Computed values

According to AM05, AgAlS2 (Ama2, no. 40) has a cell volume V (Z = 8) of 678.8 Å³.

According to BEEF-vdW, Ca2InNi2 (Immm, no. 71) has a unit cell volume (Z = 2) of 217.8 Å³.

According to r2SCAN meta-GGA, HfNbSi (Pnma, no. 62) has a unit cell volume (Z = 4) of 211.7 Å³ and a volume per atom of 17.64 Å³.

At the GFN1-xTB (tight binding) level, GeC3 (P-4m2, no. 115) shows a unit cell volume (4 atoms) of 34.49 Å³.

At the revTPSS level, LaPd2Rh2Hg (Imm2, no. 44) shows a volume of the unit cell of 214.2 Å³ and a number of formula units Z of 2.

At the r2SCAN+rVV10 level, ScN (P-6m2) shows a unit cell volume (2 atoms) of 23.16 Å³ and a volume per atom of 11.58 Å³.

At the r2SCAN meta-GGA level, CaN6 (P21/m, no. 11) shows a conventional cell volume (14 atoms) of 181.2 Å³.

According to DFT (PBEsol), Ta3Nb2C5 (Immm, no. 71) has a unit cell volume of 219.4 Å³, a number of formula units Z of 2 and a volume per atom of 10.97 Å³.

At the r2SCAN+rVV10 level, C4Cl4 (P-1, no. 2) shows a cell volume (8 atoms) of 160.2 Å³ and a volume per atom of 20.02 Å³.

According to WC, SrZrO2S (P4mm) has a cell volume (Z = 1) of 90.03 Å³ and a volume per atom of 18.01 Å³.

According to r2SCAN meta-GGA, WRu2Zn (P4/mmm, no. 123) has a volume of the conventional unit cell of 56.48 Å³ and a number of formula units Z of 1.

According to AM05, Pb5S2I6 (C2/m, no. 12) has a cell volume V of 966.4 Å³ and a number of atoms in the cell of 26.